Simulation summary

crystal; symmetry; system; method; mean lattice thermal conductivity in r2SCAN with dispersion forces at 300 K [W/(m K)]; lattice thermal conductivity in its worst direction at 300 K by the Boltzmann equation in r2SCAN [W/(m K)]; ratio of the best direction's lattice thermal conductivity to the worst's at 300 K by the Boltzmann equation in r2SCAN; mean width of the phonons, as a share of their frequency, at 300 K by the Boltzmann equation in r2SCAN [%]; share of the lattice thermal conductivity that is tunnelling between modes at 300 K by the Boltzmann equation in r2SCAN [%]
Tl2PtAs4Se8; P-1, No. 2; temperature: 300; Boltzmann equation in r2SCAN+rVV10; 0.36; 0.21; 2.45; 4.97; 33.83